Calculated properties

Formula; Symmetry; System; Theory; Remark; Result
C12A7 electride (Ca₆Al₇O₁₆); -; -; r2SCAN meta-GGA; -; "Ca 3d contribution to N(EF) in states per eV per Ca atom 0.066; Al 3p contribution to N(EF) in states per eV per Al atom 0.038; O 2p contribution to N(EF) in states per eV per O atom 0.015"
P42/nmc ZrO2(101) on Pmn21 Ag3PS4(100); -; -; r²SCAN+rVV10 with HSE06 band edges; -; "valence-band offset (film minus the substrate) -2.38 eV; conduction-band offset (film minus the substrate) 1.01 eV"
CsK₂OsO₄; I-4m2; Ir_Os, 1 out of 4; GGA-PBEsol; doubtful: two programs disagree under PBEsol; "D(E) averaged from about 0.4 eV below to about 0.4 eV above EF 0.438 states/eV per atom; net spin magnetic moment per cell 5 μB; largest atomic spin magnetic moment 0.953 μB"
brannerite-type MgV₂O₆ (001) surface; -; -; r2SCAN meta-GGA; -; surface ionization potential 7.42 eV
SiSe₂; P2₁/c; N_Se, 4e Wyckoff site, (x, y, z) = (0.49, 0.19, 0.73); HSE06 hybrid DFT; further charges may be stable; "(−/0) thermodynamic transition level above the valence band edge 0.67 eV; (−/0) thermodynamic transition level below the conduction band edge 2.58 eV"
Hf₂Ir₃Zn₂; C2/m; -; r2SCAN meta-GGA; -; "absorptive part of the interband relative permittivity at 0.5 eV 23; absorptive part of the interband relative permittivity at 0.75 eV 26; absorptive part of the interband relative permittivity at 1 eV 27; absorptive part of the interband relative permittivity at 1.25 eV 20; absorptive part of the interband relative permittivity at 1.5 eV 20; absorptive part of the interband relative permittivity at 2 eV 21"
ordered Ge₀.₅Si₂.₅C; Amm2; at the lattice parameters of SnSi₅C₂; GFN1-xTB (tight binding); doubtful: it relaxed to a cell whose proportions differ from the given one's by over 8%; frequency of the lowest Γ-point optical mode (negative values denote imaginary frequencies) -122.2 cm^-1
MnRu₂As; P4/mmm; spiral magnetic structure, 120° turn angle; HSE06 hybrid DFT; -; calculated band gap 0.00 eV
Fe₅Co; P-1; -; r2SCAN meta-GGA; -; enthalpy of formation -0.07 eV per atom
Hf2AsTe2; R-3m; -; r²SCAN+rVV10; -; "occupied Te 5s band centre relative to EF -11.30 eV; 5p orbital population per Te atom (occupied states) 4.3; occupied Te 5p band centre relative to EF -2.87 eV"
LaGa3(BO3)4; R32; -; r2SCAN meta-GGA; -; enthalpy of formation -2.59 eV per atom
HgIn₂PaI₆; R3; -; r²SCAN+rVV10; -; "abs(m_spin) on Pa (SOC) 0.95 μB; net spin magnetic moment including spin–orbit interaction 0.94 μB per formula unit"
Na2Ba2UO2S4; P-1; interstitial H; r²SCAN with HSE06 band edges; -; "zero-phonon line (ZPL) for hole capture at q = 0 1.35 eV; dFC (hole capture, initial charge state 0) 0.53 eV; ⟨ħω⟩ (h⁺ capture, initial q = 0) 57 meV; lower limit of the Huang-Rhys parameter for hole capture at q = 0 9.2; ΔEb (classical, nonradiative hole capture, q = 0) 0.33 eV; luminescence band maximum for radiative capture of a hole by the defect with charge 0 0.83 eV"
Ca₄ZnO₅; I4; -; PBEsol, with HSE06's band energies; -; "acoustic-phonon resistivity share ρac/ρ for electrons (nearest 5%) 5 %; τm (electrons) 18 fs; μe (best axis, full e–ph matrix elements) 76 cm²/(V s); magnitude of the Seebeck coefficient at an electron concentration of 10¹⁸ cm⁻³ in that model 330 uV/K; conduction-band density-of-states mass from the HSE06 band structure 0.42 m_e; electron mobility perpendicular to the c axis in a tetragonal, trigonal or hexagonal crystal 70 cm²/(V s)"
Ba₂SmCu₃O₆; P4/mmm; Cl_O (5-fold site), 1 out of 24; GGA-PBEsol; -; "a-axis lattice constant 3.863 Å; length of lattice vector c 12.08 Å; average distance from the impurity site to its closest neighbour 2.054 Å; atomic volume change ΔΩ/Ω0 3.176 %"
ZrSi₂C₃; Imm2; -3.6% equibiaxial strain in (100); rSCAN; -; calculated band gap 0.32 eV
K₂NaLiSe₂; Ibam; -; r²SCAN+rVV10; -; VB1–VB2 splitting 0.00 eV
Hf₂RhIrAs₂; Pm; V_Rh, 1a site (0.19, 0, 0.56), most favorable growth conditions for the defect; r²SCAN with HSE06 band edges; -; formation energy ΔEf with the Fermi level at the center of the bandgap 0.90 eV
MgAlO(PO₄); P2₁/c; evaluated at temperature T = 300 K; r2SCAN meta-GGA; -; "phonon frequency at 50% of cumulative κ_lat (grain size 100 nm) 94 cm^-1; phonon frequency at 90% of cumulative κ_lat (grain size 100 nm) 264 cm^-1"
Mg5Bi; R32; -; r2SCAN meta-GGA; -; "nearest-neighbour spacing d(Mg–Mg) 3.20 Å; Mg–Bi nearest-neighbor distance 3.22 Å"
Ba₈Au₂Ga; Cm; -; r2SCAN meta-GGA; -; "magnetization 0.008 T; spin polarization at EF 24 %"
ScRhAu₂ (111) surface; P4/mmm; outermost layer ScRhAu₂, subsurface ScRhAu₂; r2SCAN meta-GGA; -; "outward relaxation of surface Sc atoms relative to the slab center -0.07 Å; outward relaxation of surface Rh atoms relative to the slab center -0.11 Å; outward relaxation of surface Au atoms relative to the slab center 0.08 Å"
CeHf₇O₁₆; P1; evaluated at temperature T = 600 K; r2SCAN meta-GGA; -; "lattice contribution to the thermal conductivity 3.3 W/m·K; isotopically pure lattice thermal conductivity 3.3 W/m·K; phonon thermal conductivity κph in grains of size 100 nm 2.7 W/m·K; lattice heat diffusivity 0.99 mm²/s; ρc_v 3.35 MJ/(m³ K); heat-capacity-weighted anharmonic phonon linewidth as a percentage of frequency 4.6"
orthorhombic TbMnO₃; -; -; r²SCAN+U; 4f levels left out; "energy above the convex hull 0.0 meV atom⁻¹; D_calc 7.60 g/cc; net magnetisation without the 4f contribution 4 μB per formula unit"
CsYCoSe₃; Cmcm; -; r²SCAN+rVV10; -; "energy above the convex hull 0.0 meV atom⁻¹; atomisation energy per atom 4.51 eV per atom; D_calc 4.90 g/cc"
CaPd₂Al₄; P4₂/mnm; -; r2SCAN meta-GGA; -; "CIELAB lightness L* 84; colour parameter a* 0.00; b* coordinate in CIELAB colour space 5; CIE 1976 a,b chroma 5"
Cu8Co; I4/mmm; -; r2SCAN meta-GGA; -; frequency of the lowest Γ-point optical mode (negative values denote imaginary frequencies) 141.3 cm^-1
GaAs covered by Ga₂O₃; -; -; dielectric-dependent PBE0; "a learned potential made the glass; this method failed its lab check"; calculated Eg,ins 4.686 eV
ordered Cs₀.₁₂₅K₀.₈₇₅Si; P4₁22; -; HSE06 hybrid DFT; -; calculated fundamental gap including spin–orbit effects 1.82 eV
Al7As3S6; F222; -; r²SCAN+rVV10; -; cell volume per atom 21.8 Å3/atom
LaCe₂AcN₄; P2/m; -; r2SCAN meta-GGA; -; total magnetic moment per atom 0.00 Bohr magnetons per atom
Y₂CoF₈; C2/m; -; r²SCAN+U; has imaginary modes; "largest imaginary phonon frequency -54 cm^-1; phonon cut-off frequency ν_max 649 cm^-1; zone-center wavenumber νLO of the highest longitudinal mode 649 cm^-1"